Computed values

1. Ge3NiY in Cmmm, orthorhombic: r2SCAN, harmonic entropy of lattice vibrations at 298 K at the r2SCAN level 167.0 J/(mol K), highest zone-centre mode frequency from r²SCAN, neglecting LO–TO splitting 310 cm^-1, wavenumber of the largest imaginary mode at the r²SCAN level (written as negative, 0 if absent) 0 cm^-1, lowest zone-centre optical mode frequency calculated with r2SCAN (negative if imaginary) 31 cm^-1, avg. phonon freq. (DFT, r2SCAN) 169 cm^-1, phonon zero-point energy computed with the r2SCAN functional 31.4 meV atom⁻¹
2. AuBPt3 in P-62m, hexagonal: r2SCAN, harmonic entropy of lattice vibrations at 298 K at the r2SCAN level 192.0 J/(mol K), highest zone-centre mode frequency from r²SCAN, neglecting LO–TO splitting 506 cm^-1, wavenumber of the largest imaginary mode at the r²SCAN level (written as negative, 0 if absent) 0 cm^-1, lowest zone-centre optical mode frequency calculated with r2SCAN (negative if imaginary) 14 cm^-1, avg. phonon freq. (DFT, r2SCAN) 178 cm^-1, phonon zero-point energy computed with the r2SCAN functional 33.1 meV atom⁻¹
3. monoclinic Y4Al2O9: r2SCAN, harmonic entropy of lattice vibrations at 298 K at the r2SCAN level 279 J/(mol K), highest zone-centre mode frequency from r²SCAN, neglecting LO–TO splitting 901 cm^-1, wavenumber of the largest imaginary mode at the r²SCAN level (written as negative, 0 if absent) 0 cm^-1, lowest zone-centre optical mode frequency calculated with r2SCAN (negative if imaginary) 75 cm^-1, avg. phonon freq. (DFT, r2SCAN) 378 cm^-1, phonon zero-point energy computed with the r2SCAN functional 70.2 meV atom⁻¹
4. C6UZr5 in C2/m, monoclinic: r2SCAN, harmonic entropy of lattice vibrations at 298 K at the r2SCAN level 223 J/(mol K), highest zone-centre mode frequency from r²SCAN, neglecting LO–TO splitting 626 cm^-1, wavenumber of the largest imaginary mode at the r²SCAN level (written as negative, 0 if absent) 0 cm^-1, lowest zone-centre optical mode frequency calculated with r2SCAN (negative if imaginary) 159 cm^-1, avg. phonon freq. (DFT, r2SCAN) 344 cm^-1, phonon zero-point energy computed with the r2SCAN functional 63.9 meV atom⁻¹
5. MgSe3Zn2 in Cc, monoclinic: r2SCAN, harmonic entropy of lattice vibrations at 298 K at the r2SCAN level 209.4 J/(mol K), highest zone-centre mode frequency from r²SCAN, neglecting LO–TO splitting 298 cm^-1, wavenumber of the largest imaginary mode at the r²SCAN level (written as negative, 0 if absent) 0 cm^-1, lowest zone-centre optical mode frequency calculated with r2SCAN (negative if imaginary) 56 cm^-1, avg. phonon freq. (DFT, r2SCAN) 166 cm^-1, phonon zero-point energy computed with the r2SCAN functional 30.9 meV atom⁻¹
6. Co3Al2B2 in Cmmm: r2SCAN, harmonic entropy of lattice vibrations at 298 K at the r2SCAN level 132.3 J/(mol K), highest zone-centre mode frequency from r²SCAN, neglecting LO–TO splitting 864 cm^-1, wavenumber of the largest imaginary mode at the r²SCAN level (written as negative, 0 if absent) 0 cm^-1, lowest zone-centre optical mode frequency calculated with r2SCAN (negative if imaginary) 129 cm^-1, avg. phonon freq. (DFT, r2SCAN) 347 cm^-1, phonon zero-point energy computed with the r2SCAN functional 64.5 meV atom⁻¹
7. CuGeRu5V3 in R-3m, rhombohedral: r2SCAN, harmonic entropy of lattice vibrations at 298 K at the r2SCAN level 285 J/(mol K), highest zone-centre mode frequency from r²SCAN, neglecting LO–TO splitting 287 cm^-1, wavenumber of the largest imaginary mode at the r²SCAN level (written as negative, 0 if absent) 0 cm^-1, lowest zone-centre optical mode frequency calculated with r2SCAN (negative if imaginary) 58 cm^-1, avg. phonon freq. (DFT, r2SCAN) 196 cm^-1, phonon zero-point energy computed with the r2SCAN functional 36.5 meV atom⁻¹
8. Co4GaGe3 in R3: r2SCAN, harmonic entropy of lattice vibrations at 298 K at the r2SCAN level 228.0 J/(mol K), highest zone-centre mode frequency from r²SCAN, neglecting LO–TO splitting 299 cm^-1, wavenumber of the largest imaginary mode at the r²SCAN level (written as negative, 0 if absent) 0 cm^-1, lowest zone-centre optical mode frequency calculated with r2SCAN (negative if imaginary) 134 cm^-1, avg. phonon freq. (DFT, r2SCAN) 198 cm^-1, phonon zero-point energy computed with the r2SCAN functional 36.8 meV atom⁻¹
9. Mg3Sn in P63/mmc, hexagonal: r2SCAN, harmonic entropy of lattice vibrations at 298 K at the r2SCAN level 141.2 J/(mol K), highest zone-centre mode frequency from r²SCAN, neglecting LO–TO splitting 262 cm^-1, wavenumber of the largest imaginary mode at the r²SCAN level (written as negative, 0 if absent) 0 cm^-1, lowest zone-centre optical mode frequency calculated with r2SCAN (negative if imaginary) 85 cm^-1, avg. phonon freq. (DFT, r2SCAN) 155 cm^-1, phonon zero-point energy computed with the r2SCAN functional 28.9 meV atom⁻¹
10. Ag6O8Te in R-3, rhombohedral: r2SCAN, harmonic entropy of lattice vibrations at 298 K at the r2SCAN level 484 J/(mol K), highest zone-centre mode frequency from r²SCAN, neglecting LO–TO splitting 978 cm^-1, wavenumber of the largest imaginary mode at the r²SCAN level (written as negative, 0 if absent) 0 cm^-1, lowest zone-centre optical mode frequency calculated with r2SCAN (negative if imaginary) 37 cm^-1, avg. phonon freq. (DFT, r2SCAN) 254 cm^-1, phonon zero-point energy computed with the r2SCAN functional 47.1 meV atom⁻¹
11. CaHf5O11 in Cmcm, orthorhombic: r2SCAN, harmonic entropy of lattice vibrations at 298 K at the r2SCAN level 369 J/(mol K), highest zone-centre mode frequency from r²SCAN, neglecting LO–TO splitting 848 cm^-1, wavenumber of the largest imaginary mode at the r²SCAN level (written as negative, 0 if absent) 0 cm^-1, lowest zone-centre optical mode frequency calculated with r2SCAN (negative if imaginary) 37 cm^-1, avg. phonon freq. (DFT, r2SCAN) 341 cm^-1, phonon zero-point energy computed with the r2SCAN functional 63.5 meV atom⁻¹
12. C2Hf2Ti in C2/m, monoclinic: r2SCAN, harmonic entropy of lattice vibrations at 298 K at the r2SCAN level 106.5 J/(mol K), highest zone-centre mode frequency from r²SCAN, neglecting LO–TO splitting 649 cm^-1, wavenumber of the largest imaginary mode at the r²SCAN level (written as negative, 0 if absent) 0 cm^-1, lowest zone-centre optical mode frequency calculated with r2SCAN (negative if imaginary) 130 cm^-1, avg. phonon freq. (DFT, r2SCAN) 335 cm^-1, phonon zero-point energy computed with the r2SCAN functional 62.4 meV atom⁻¹
13. GeNSc2 in P63/mmc, hexagonal: r2SCAN, harmonic entropy of lattice vibrations at 298 K at the r2SCAN level 96.0 J/(mol K), highest zone-centre mode frequency from r²SCAN, neglecting LO–TO splitting 473 cm^-1, wavenumber of the largest imaginary mode at the r²SCAN level (written as negative, 0 if absent) 0 cm^-1, lowest zone-centre optical mode frequency calculated with r2SCAN (negative if imaginary) 91 cm^-1, avg. phonon freq. (DFT, r2SCAN) 277 cm^-1, phonon zero-point energy computed with the r2SCAN functional 51.5 meV atom⁻¹
14. Ge2Ni3 in Pnma, orthorhombic: r2SCAN, harmonic entropy of lattice vibrations at 298 K at the r2SCAN level 157.0 J/(mol K), highest zone-centre mode frequency from r²SCAN, neglecting LO–TO splitting 344 cm^-1, wavenumber of the largest imaginary mode at the r²SCAN level (written as negative, 0 if absent) 0 cm^-1, lowest zone-centre optical mode frequency calculated with r2SCAN (negative if imaginary) 61 cm^-1, avg. phonon freq. (DFT, r2SCAN) 181 cm^-1, phonon zero-point energy computed with the r2SCAN functional 33.7 meV atom⁻¹
15. La2Ir4ZnGe3 in P-4m2: r2SCAN, harmonic entropy of lattice vibrations at 298 K at the r2SCAN level 390 J/(mol K), highest zone-centre mode frequency from r²SCAN, neglecting LO–TO splitting 265 cm^-1, wavenumber of the largest imaginary mode at the r²SCAN level (written as negative, 0 if absent) 0 cm^-1, lowest zone-centre optical mode frequency calculated with r2SCAN (negative if imaginary) 57 cm^-1, avg. phonon freq. (DFT, r2SCAN) 138 cm^-1, phonon zero-point energy computed with the r2SCAN functional 25.6 meV atom⁻¹
16. F3Ge5Li13Ni6O21 in Cm, monoclinic: harmonic phonons (r2SCAN, with PBEsol+U's Born charges) entropy of lattice vibrations at 298 K at the r2SCAN level 768 J/(mol K), highest zone-centre mode frequency from r²SCAN, neglecting LO–TO splitting 715 cm^-1, lowest zone-centre optical mode frequency calculated with r2SCAN (negative if imaginary) 53 cm^-1, avg. phonon freq. (DFT, r2SCAN) 374 cm^-1, phonon zero-point energy computed with the r2SCAN functional 69.6 meV atom⁻¹, upper limit of the r2SCAN phonon spectrum 726 cm^-1
17. YNi5Zn7 in Imm2: r2SCAN, harmonic entropy of lattice vibrations at 298 K at the r2SCAN level 436 J/(mol K), highest zone-centre mode frequency from r²SCAN, neglecting LO–TO splitting 303 cm^-1, wavenumber of the largest imaginary mode at the r²SCAN level (written as negative, 0 if absent) 0 cm^-1, lowest zone-centre optical mode frequency calculated with r2SCAN (negative if imaginary) 79 cm^-1, avg. phonon freq. (DFT, r2SCAN) 163 cm^-1, phonon zero-point energy computed with the r2SCAN functional 30.4 meV atom⁻¹
18. ErNiSi3 in Cmmm, orthorhombic: r2SCAN, harmonic entropy of lattice vibrations at 298 K at the r2SCAN level 128.5 J/(mol K), highest zone-centre mode frequency from r²SCAN, neglecting LO–TO splitting 483 cm^-1, wavenumber of the largest imaginary mode at the r²SCAN level (written as negative, 0 if absent) 0 cm^-1, lowest zone-centre optical mode frequency calculated with r2SCAN (negative if imaginary) 80 cm^-1, avg. phonon freq. (DFT, r2SCAN) 247 cm^-1, phonon zero-point energy computed with the r2SCAN functional 45.9 meV atom⁻¹
19. Nd2Pt8Si in Amm2: r2SCAN, harmonic entropy of lattice vibrations at 298 K at the r2SCAN level 446 J/(mol K), highest zone-centre mode frequency from r²SCAN, neglecting LO–TO splitting 470 cm^-1, wavenumber of the largest imaginary mode at the r²SCAN level (written as negative, 0 if absent) 0 cm^-1, lowest zone-centre optical mode frequency calculated with r2SCAN (negative if imaginary) 36 cm^-1, avg. phonon freq. (DFT, r2SCAN) 135 cm^-1, phonon zero-point energy computed with the r2SCAN functional 25.2 meV atom⁻¹
20. C4NZr5 in R-3m, rhombohedral: r2SCAN, harmonic entropy of lattice vibrations at 298 K at the r2SCAN level 173 J/(mol K), highest zone-centre mode frequency from r²SCAN, neglecting LO–TO splitting 661 cm^-1, wavenumber of the largest imaginary mode at the r²SCAN level (written as negative, 0 if absent) 0 cm^-1, lowest zone-centre optical mode frequency calculated with r2SCAN (negative if imaginary) 102 cm^-1, avg. phonon freq. (DFT, r2SCAN) 367 cm^-1, phonon zero-point energy computed with the r2SCAN functional 68.2 meV atom⁻¹
21. hexagonal WC in P-6m2: r2SCAN, harmonic entropy of lattice vibrations at 298 K at the r2SCAN level 31.8 J/(mol K), highest zone-centre mode frequency from r²SCAN, neglecting LO–TO splitting 620 cm^-1, wavenumber of the largest imaginary mode at the r²SCAN level (written as negative, 0 if absent) 0 cm^-1, lowest zone-centre optical mode frequency calculated with r2SCAN (negative if imaginary) 569 cm^-1, avg. phonon freq. (DFT, r2SCAN) 425 cm^-1, phonon zero-point energy computed with the r2SCAN functional 79.0 meV atom⁻¹ [experimental value: standard entropy 32.38 J/(mol K) (298 K)]
22. Al2CoFe4 in R-3m, rhombohedral: r2SCAN, harmonic entropy of lattice vibrations at 298 K at the r2SCAN level 172.9 J/(mol K), highest zone-centre mode frequency from r²SCAN, neglecting LO–TO splitting 345 cm^-1, wavenumber of the largest imaginary mode at the r²SCAN level (written as negative, 0 if absent) 0 cm^-1, lowest zone-centre optical mode frequency calculated with r2SCAN (negative if imaginary) 167 cm^-1, avg. phonon freq. (DFT, r2SCAN) 236 cm^-1, phonon zero-point energy computed with the r2SCAN functional 43.9 meV atom⁻¹
23. zirconium(III) nitride (ZrN) in P63/mmc, hexagonal: r2SCAN, harmonic entropy of lattice vibrations at 298 K at the r2SCAN level 35.4 J/(mol K), highest zone-centre mode frequency from r²SCAN, neglecting LO–TO splitting 582 cm^-1, wavenumber of the largest imaginary mode at the r²SCAN level (written as negative, 0 if absent) 0 cm^-1, lowest zone-centre optical mode frequency calculated with r2SCAN (negative if imaginary) 107 cm^-1, avg. phonon freq. (DFT, r2SCAN) 355 cm^-1, phonon zero-point energy computed with the r2SCAN functional 66.0 meV atom⁻¹ [experimental value: ZrN (cubic, Fm-3m): standard entropy 38.9 J/(mol K) (298 K)]
24. TiSn9O20 in C2/m: r2SCAN, harmonic entropy of lattice vibrations at 298 K at the r2SCAN level 525 J/(mol K), highest zone-centre mode frequency from r²SCAN, neglecting LO–TO splitting 769 cm^-1, wavenumber of the largest imaginary mode at the r²SCAN level (written as negative, 0 if absent) 0 cm^-1, lowest zone-centre optical mode frequency calculated with r2SCAN (negative if imaginary) 94 cm^-1, avg. phonon freq. (DFT, r2SCAN) 385 cm^-1, phonon zero-point energy computed with the r2SCAN functional 71.5 meV atom⁻¹
25. KAu5 in P6/mmm: r2SCAN, harmonic entropy of lattice vibrations at 298 K at the r2SCAN level 286.8 J/(mol K), highest zone-centre mode frequency from r²SCAN, neglecting LO–TO splitting 169 cm^-1, wavenumber of the largest imaginary mode at the r²SCAN level (written as negative, 0 if absent) 0 cm^-1, lowest zone-centre optical mode frequency calculated with r2SCAN (negative if imaginary) 61 cm^-1, avg. phonon freq. (DFT, r2SCAN) 94 cm^-1, phonon zero-point energy computed with the r2SCAN functional 17.4 meV atom⁻¹
26. H-phase AlNTi2: r2SCAN, harmonic entropy of lattice vibrations at 298 K at the r2SCAN level 70.4 J/(mol K), highest zone-centre mode frequency from r²SCAN, neglecting LO–TO splitting 601 cm^-1, wavenumber of the largest imaginary mode at the r²SCAN level (written as negative, 0 if absent) 0 cm^-1, lowest zone-centre optical mode frequency calculated with r2SCAN (negative if imaginary) 108 cm^-1, avg. phonon freq. (DFT, r2SCAN) 345 cm^-1, phonon zero-point energy computed with the r2SCAN functional 64.2 meV atom⁻¹
27. NY5 in R-3m, rhombohedral: r2SCAN, harmonic entropy of lattice vibrations at 298 K at the r2SCAN level 213.0 J/(mol K), highest zone-centre mode frequency from r²SCAN, neglecting LO–TO splitting 367 cm^-1, wavenumber of the largest imaginary mode at the r²SCAN level (written as negative, 0 if absent) 0 cm^-1, lowest zone-centre optical mode frequency calculated with r2SCAN (negative if imaginary) 32 cm^-1, avg. phonon freq. (DFT, r2SCAN) 161 cm^-1, phonon zero-point energy computed with the r2SCAN functional 30.0 meV atom⁻¹
28. D019 Ni3Sn: r2SCAN, harmonic entropy of lattice vibrations at 298 K at the r2SCAN level 125.2 J/(mol K), highest zone-centre mode frequency from r²SCAN, neglecting LO–TO splitting 270 cm^-1, wavenumber of the largest imaginary mode at the r²SCAN level (written as negative, 0 if absent) 0 cm^-1, lowest zone-centre optical mode frequency calculated with r2SCAN (negative if imaginary) 102 cm^-1, avg. phonon freq. (DFT, r2SCAN) 175 cm^-1, phonon zero-point energy computed with the r2SCAN functional 32.5 meV atom⁻¹ [experimental value: Ni3Sn (β'): standard entropy 131.4 J/(mol K) (298 K)]
29. Zr5Ge4 in P41212: r2SCAN, harmonic entropy of lattice vibrations at 298 K at the r2SCAN level 285.3 J/(mol K), highest zone-centre mode frequency from r²SCAN, neglecting LO–TO splitting 278 cm^-1, wavenumber of the largest imaginary mode at the r²SCAN level (written as negative, 0 if absent) 0 cm^-1, lowest zone-centre optical mode frequency calculated with r2SCAN (negative if imaginary) 67 cm^-1, avg. phonon freq. (DFT, r2SCAN) 173 cm^-1, phonon zero-point energy computed with the r2SCAN functional 32.2 meV atom⁻¹
30. Cr3B4 in Immm: r2SCAN, harmonic entropy of lattice vibrations at 298 K at the r2SCAN level 89.6 J/(mol K), highest zone-centre mode frequency from r²SCAN, neglecting LO–TO splitting 928 cm^-1, wavenumber of the largest imaginary mode at the r²SCAN level (written as negative, 0 if absent) 0 cm^-1, lowest zone-centre optical mode frequency calculated with r2SCAN (negative if imaginary) 223 cm^-1, avg. phonon freq. (DFT, r2SCAN) 477 cm^-1, phonon zero-point energy computed with the r2SCAN functional 88.7 meV atom⁻¹ [experimental value: standard entropy 91.8 J/(mol K) (orthorhombic, 298 K)]
31. NY3Zn in Pnma, orthorhombic: r2SCAN, harmonic entropy of lattice vibrations at 298 K at the r2SCAN level 161.5 J/(mol K), highest zone-centre mode frequency from r²SCAN, neglecting LO–TO splitting 448 cm^-1, wavenumber of the largest imaginary mode at the r²SCAN level (written as negative, 0 if absent) 0 cm^-1, lowest zone-centre optical mode frequency calculated with r2SCAN (negative if imaginary) 21 cm^-1, avg. phonon freq. (DFT, r2SCAN) 191 cm^-1, phonon zero-point energy computed with the r2SCAN functional 35.5 meV atom⁻¹
32. AuSr4Zn3 in Pmm2, orthorhombic: r2SCAN, harmonic entropy of lattice vibrations at 298 K at the r2SCAN level 383.2 J/(mol K), highest zone-centre mode frequency from r²SCAN, neglecting LO–TO splitting 151 cm^-1, wavenumber of the largest imaginary mode at the r²SCAN level (written as negative, 0 if absent) 0 cm^-1, lowest zone-centre optical mode frequency calculated with r2SCAN (negative if imaginary) 42 cm^-1, avg. phonon freq. (DFT, r2SCAN) 89 cm^-1, phonon zero-point energy computed with the r2SCAN functional 16.6 meV atom⁻¹